ZrNF (F$\bar{4}$3m) by AM05 → conventional cell volume (12 atoms) 138.2 Å³
ordered Cd$_{0.875}$Zn$_{0.125}$Se (P3m1) by r2SCAN → conventional cell volume (16 atoms) 450.3 Å³
HfTiCo3GeSi3 (Pm) by MACE-MPA-0 (machine-learned potential) (remark: doubtful: it relaxed to a cell whose proportions differ from the given one's by over 8%) → conventional cell volume 122.7 Å³, number of atoms in the cell 9
AlPdCaSi (R3m) by PBEsol → conventional cell volume (hexagonal axes, 12 atoms) 241.1 Å³
Mg$_{2}$Ba$_{3}$As$_{4}$ (C2/m) by PBEsol → conventional cell volume 516.2 Å³, number of atoms in the cell 18
Pd$_{2}$Pt$_{2}$GeSi$_{3}$ (Pm) by PBEsol → conventional cell volume 120.5 Å³, number of formula units Z 1
Co7FeNi8 (Fmmm) by MEAM (force field) → conventional cell volume (Z = 4) 709.1 Å³, volume per atom 11.08 Å³
Ta$_{2}$Pb$_{2}$O$_{7}$ (C2/m) by PBEsol → conventional cell volume (Z = 2) 396.6 Å³, volume per atom 18.03 Å³
Sc2Pt3Zn (P4/mmm) by r2SCAN → conventional cell volume 98.88 Å³, number of atoms in the cell 6
ZnGd$_{2}$BaO$_{5}$ (Pnma) by r2SCAN+D3 → conventional cell volume 508.3 Å³, number of formula units Z 4
UHfTc2 (Fm-3m) by PBE → conventional cell volume 293.6 Å³, number of formula units Z 4
Zn$_{2}$BaGe$_{2}$ (I4/mmm) by r2SCAN → conventional cell volume (10 atoms) 216.0 Å³
Hf3SiO8 (R-3) by MACE-MPA-0 (machine-learned potential) (remark: doubtful) → conventional cell volume (hexagonal axes) 373.9 Å³, number of formula units Z 3, volume per atom 10.39 Å³
IrNbSi (F$\bar{4}$3m) by r2SCAN+rVV10 → conventional cell volume 206.2 Å³, number of atoms in the cell 12
Ba2PuPoO6 (P-1) by r2SCAN+U → conventional cell volume (10 atoms) 169.4 Å³, volume per atom 16.94 Å³
Ni2GaSi3 (Pn-3m) by r2SCAN → conventional cell volume (Z = 2) 159.5 Å³, volume per atom 13.29 Å³
WTa$_{2}$Si$_{6}$ (C222) by PBEsol → conventional cell volume (18 atoms) 251.2 Å³
TcWO$_{6}$ (P4/mmm) by optB88-vdW → conventional cell volume (8 atoms) 110.0 Å³
Ca7La2Os (R-3m) by r2SCAN → conventional cell volume (hexagonal axes, 30 atoms) 1259 Å³
Ga$_{2}$InBP$_{4}$ (P3m1) by GFN1-xTB (tight binding) → conventional cell volume (Z = 1) 165.2 Å³
GeC (Pm) by PBE → conventional cell volume 153.1 Å³, number of atoms in the cell 12, volume per atom 12.76 Å³
α-HGaO$_{2}$ by SevenNet-0 (machine-learned potential) → conventional cell volume 136.2 Å³, number of formula units Z 4, volume per atom 8.512 Å³
ZrTl$_{2}$S$_{3}$ (P2$_{1}$/m) by r2SCAN+rVV10 → conventional cell volume 303.4 Å³, number of atoms in the cell 12
AuAgCo$_{2}$ (P$\bar{6}$m2) by PBEsol → conventional cell volume 111.9 Å³, number of formula units Z 2
Al$_{3}$As$_{2}$Sb (Imm2) by r2SCAN → conventional cell volume (Z = 2) 299.1 Å³
AlCuRu (P4/nmm) by SevenNet-0 (machine-learned potential) → conventional cell volume 79.09 Å³, number of atoms in the cell 6
Pd$_{12}$Mn$_{3}$Hf (P4/mmm) by r2SCAN → conventional cell volume (Z = 1) 241.8 Å³
MgCd2HgTe4 (P-42m) by LDA → conventional cell volume 265.2 Å³, number of formula units Z 1
ZnAu (P2/m) by r2SCAN → conventional cell volume (Z = 3) 93.66 Å³
AlSc$_{2}$N$_{3}$ (Cmcm) by HISS+SOC → conventional cell volume 247.4 Å³, number of formula units Z 4, volume per atom 10.31 Å³
Ga (C2/c) by r2SCAN → conventional cell volume (4 atoms) 72.56 Å³, volume per atom 18.14 Å³
CrNb$_{3}$N$_{3}$ (Immm) by SevenNet-l3i5 (machine-learned potential) → conventional cell volume (Z = 2) 159.7 Å³, volume per atom 11.41 Å³